With PET-OMAD-S (machine-learned potential), we obtain for TlInBr3 in R3 a ΔE_f of -0.87 eV/atom.